{"compound": "orthorhombic F2Mo3O7", "space_group": "Amm2", "system": "metal: Al, role: anode", "method": "DFT (r2SCAN)", "mean voltage with Al down to 0.05 V [V]": 0.60, "capacity for Al down to 0.05 V [mAh/g]": 2632, "change of volume with Al down to 0.05 V [%]": 82}